Cs2V5O13 (space group I4mm) | r2SCAN+U with the gap of HSE06, with independent particles | film k at 248 nm 0.50 | optical constant n of the film at a wavelength of 248 nm 2.49
As3Te2 (space group R-3m) | r2SCAN+rVV10, with independent particles | film k at 248 nm 2.84 | optical constant n of the film at a wavelength of 248 nm 1.06